Computed values

Q: What does DFT (r2SCAN) give for the zirconium selenide ZrSe3 (P21/m, #11)?
A: The rms displacement along one axis (Se, 0 K) is 4.4 pm, the rms displacement along one axis (Se, 300 K) is 10.3 pm, the rms displacement along one axis (Zr, 0 K) is 3.7 pm and the rms displacement along one axis (Zr, 300 K) is 8.4 pm.